Ga2AlAs3 [P3m1] by HSE06 hybrid DFT -> volume of the unit cell (12 atoms) 275.4 Å³
Cu3ZrSe4 [P-43m, No. 215] by DFT (PBEsol) -> unit cell volume 176.8 Å³, number of formula units Z 1
BiAgSeS [P3m1] by rMS-RPBEl -> conventional cell volume (12 atoms) 317.5 Å³
Ruddlesden-Popper Sr2ZrO4 by r2SCAN meta-GGA -> unit cell volume 216.4 Å³, number of formula units Z 2, volume per atom 15.46 Å³
RbGeBr2I [P4/mmm, No. 123] by DFT (PBEsol) -> unit cell volume (5 atoms) 173.9 Å³
HfZr2TiN4 [Cmmm, No. 65] by HSE06 hybrid DFT -> unit cell volume (16 atoms) 179.6 Å³
LiAgB2Te4 [I-4, No. 82] by optB86b-vdW -> cell volume (16 atoms) 379.7 Å³
trigonal Te [P3121] by DFT (PBEsol) -> unit-cell volume 95.63 Å³, number of atoms in the cell 3
SnS2 [Fd-3m, No. 227] by DFT (PBE) -> volume of the conventional unit cell (Z = 16) 1173 Å³, volume per atom 24.44 Å³
KNaLiNiO2 [I-4m2, No. 119] by HISS -> volume of the conventional unit cell (12 atoms) 177.0 Å³
SrYSi4N7 [P6_3mc, No. 186] by r2SCAN meta-GGA -> unit-cell volume 307.6 Å³, number of formula units Z 2
Nb2FePtSn2 [I-42d] by r2SCANh -> unit-cell volume (24 atoms) 448.8 Å³, volume per atom 18.70 Å³
GaAl3Sb4 [Pmm2] by r2SCAN+D4 -> volume of the conventional unit cell (8 atoms) 232.0 Å³
Sc3Hf2AlRh6 [Immm] by HSE06 hybrid DFT -> unit cell volume (24 atoms) 389.2 Å³, volume per atom 16.22 Å³
ScInN2 [Pna2_1, No. 33] by DFT-LDA -> cell volume 230.7 Å³, number of atoms in the cell 16
B2AlAsSb2 [P3m1, No. 156] by MACE-MPA-0 (machine-learned potential) -> unit cell volume 120.6 Å³, number of formula units Z 1
KVBr4 [P-1, No. 2] by r2SCAN+U+rVV10 -> cell volume 179.3 Å³, number of atoms in the cell 6
Lu3IrO6 [R-3, No. 148] by DFT (PBEsol) -> unit cell volume (hexagonal axes) 778.5 Å³, number of formula units Z 6, volume per atom 12.98 Å³
face-centered cubic Au by DFT (PBE) -> unit cell volume (4 atoms) 71.66 Å³
Cs2AuIF8 [Immm, No. 71] by r2SCAN meta-GGA -> cell volume (24 atoms) 470.9 Å³
NaCl-type MgTe by r2SCAN meta-GGA -> unit cell volume (8 atoms) 210.0 Å³
KPd2Ge [P63/mmc] by r2SCAN meta-GGA -> unit-cell volume (Z = 2) 190.6 Å³
TiSSe [P3m1, No. 156] by PBE+D3(BJ) -> unit cell volume 57.96 Å³, number of formula units Z 1
CrSeCl [I4_1md, No. 109] by DFT (PBE) -> cell volume V (Z = 8) 535.0 Å³